CoF6KSr [No. 2] | r2SCAN+U | heat of formation: -3.08 eV atom⁻¹